Simulation summary

crystal  symmetry  functional  density [g/cm³]  energy above competing phases [meV/atom]  cohesive energy [eV/atom]  states at Fermi level [per eV per atom]
rhombohedral LaCeN₂  R-3m, #166  r²SCAN  7.33  0  5.99  0.59